Simulation summary

Task: estimate the vdW-DF-cx result for zirconium tin carbide MAX phase.
Answer: volume of the conventional unit cell 141.4 Å³ and number of formula units Z 2

Q: What does PBEsol give for rhombohedral ScInN2 (R-3m, rhombohedral)?
A: The volume of the unit cell (hexagonal axes) is 285.0 Å³ and the number of atoms in the cell is 24.

Q: What does r²SCAN give for ThRuSb2 (P4/nmm)?
A: The unit cell volume is 193.5 Å³ and the number of atoms in the cell is 8.

Q: What does PET-OMat-S (machine-learned potential) give for orthorhombic La5RuSn2 (Pbam, orthorhombic)?
A: The unit cell volume is 514.7 Å³ and the number of atoms in the cell is 16.

Task: estimate the r²SCAN result for monoclinic InAl2C (C2/m, monoclinic).
Answer: unit cell volume 128.0 Å³, number of formula units Z 2 and volume per atom 15.99 Å³

Task: estimate the r²SCAN+rVV10 result for La6PdI8 (R-3).
Answer: unit cell volume (hexagonal axes, Z = 3) 1714 Å³ and volume per atom 38.09 Å³

Task: estimate the r²SCAN result for hexagonal HfNbCN (P-6m2, hexagonal).
Answer: cell volume 53.81 Å³, number of atoms in the cell 4 and volume per atom 13.45 Å³

Q: What does r²SCAN give for orthorhombic CeNiGe3 (Cmmm, orthorhombic)?
A: The conventional cell volume (20 atoms) is 375.4 Å³.

Task: estimate the r²SCAN+SOC result for ZrPd8 (I4/mmm).
Answer: volume of the unit cell 277.4 Å³, number of atoms in the cell 18 and volume per atom 15.41 Å³

Task: estimate the r²SCAN+D4 result for Pt3Bi4 (R-3m).
Answer: volume of the unit cell (hexagonal axes, Z = 3) 530.7 Å³

Task: estimate the r²SCAN result for trigonal Zr3TaC2 (P-3m1, trigonal).
Answer: cell volume (12 atoms) 196.1 Å³ and volume per atom 16.34 Å³

Task: estimate the rSCAN result for rhombohedral CrMoC2 (R-3m, rhombohedral).
Answer: cell volume (hexagonal axes, Z = 3) 115.9 Å³

Task: estimate the r²SCAN result for YMgAu4Zn2 (R-3m).
Answer: conventional cell volume (hexagonal axes) 439.9 Å³ and number of atoms in the cell 24

Task: estimate the PBEsol result for cubic TiMnRhPb (F-43m, cubic).
Answer: volume of the unit cell 241.7 Å³ and number of formula units Z 4

Q: What does r²SCAN give for rhombohedral Mg4PtAu2 (R-3m, rhombohedral)?
A: The volume of the unit cell (hexagonal axes, Z = 3) is 388.3 Å³.

Task: estimate the PBEsol result for rhombohedral KCoS2 (R3m, rhombohedral).
Answer: cell volume V (hexagonal axes) 212.6 Å³ and number of atoms in the cell 12